When SrTiO3 (#87) is calculated with MACE-MPA-0 (machine-learned potential), the conventional cell volume (40 atoms) is 589.0 Å³ and the volume per atom is 14.73 Å³.

We ran PET-OMAD-S (machine-learned potential) on Mg3RhAg2 (#123) and found that its conventional cell volume (Z = 1) is 99.75 Å³.

When Ti3Bi2 (R-3m) is calculated with r²SCAN, the conventional cell volume (hexagonal axes) is 639.9 Å³, the number of atoms in the cell is 30 and the volume per atom is 21.33 Å³.

When Ru7Rh3 (#187) is calculated with SevenNet-0 (machine-learned potential), the conventional cell volume is 141.1 Å³, the number of atoms in the cell is 10 and the volume per atom is 14.11 Å³.

When ZnSb4Te7 (P-3m1) is calculated with vdW-DF3-opt2, the conventional cell volume is 371.3 Å³, the number of atoms in the cell is 12 and the volume per atom is 30.94 Å³.

We ran PBEsol on Zn3TeO6 (#146) and found that its conventional cell volume (hexagonal axes, Z = 3) is 323.5 Å³.

We ran PBEsol on Pb4SSe3 (I4/mmm) and found that its conventional cell volume is 880.0 Å³, its number of formula units Z is 4 and its volume per atom is 27.50 Å³.

When Ba2HfZrO6 (#123) is calculated with LAK, the conventional cell volume is 150.7 Å³ and the number of formula units Z is 1.

When TlScTe2 (#166) is calculated with r²SCAN+rVV10, the conventional cell volume (hexagonal axes) is 373.3 Å³ and the number of formula units Z is 3.

When W2RhAl5 (#123) is calculated with PBE, the conventional cell volume (Z = 1) is 121.7 Å³ and the volume per atom is 15.21 Å³.

We ran r²SCAN on BaLaScZrO6 (#146) and found that its conventional cell volume (hexagonal axes, 30 atoms) is 424.8 Å³.

When ScNbFeB2 (#65) is calculated with r²SCAN, the conventional cell volume (20 atoms) is 233.0 Å³ and the volume per atom is 11.65 Å³.